According to r²SCAN+U, CuAtO3(OH) [Pnma] has a first-neighbor distance r(O–H) of 0.99 Å, a first-neighbor distance r(At–O) of 1.93 Å and a first-neighbor distance r(Cu–O) of 1.95 Å.

According to HSEsol, Ba2ZnUO6 [Fm-3m] has a heat of formation of -3.0 eV per atom.

According to r²SCAN+rVV10 with HSE06 band edges, the CuGaO2(01-12) (R-3m)/ZnCr2O4(100) (Fd-3m) heterojunction has a VBM of the film relative to the substrate of 0.41 eV and a CBM of the film relative to the substrate of -1.40 eV.

According to r2SCAN, Pd2AuGa4 [C2/m] has an ε2 at 0.5 eV excluding the intraband (Drude) term of 65, an ε2 at 0.75 eV excluding the intraband (Drude) term of 43, an ε2 at 1 eV excluding the intraband (Drude) term of 30, an ε2 at 1.25 eV excluding the intraband (Drude) term of 19, an ε2 at 1.5 eV excluding the intraband (Drude) term of 15 and an ε2 at 2 eV excluding the intraband (Drude) term of 12.

At the r2SCAN level, SrAgSi3 [I4mm] shows a CIE 1976 lightness of 78, an a* of 0.00, a b* of -2 and a chroma C* of 2.

According to rVV10, Hf3S2SeTe3 [R3] (-3% (0001) biaxial strain) has a min. optical phonon freq. at Γ (imag. as negative) of 63.62 1/cm.

According to r2SCAN, NbCr4C3 [R-3m] has a modulus of rigidity (G) of 77 GPa and a modulus of elasticity of 198 GPa.

At the r2SCAN level, Hf2(CN2)N2 [P-3m1] (remark: no self-trapped carrier was found) shows a hole self-trapping energy of 0.00 eV.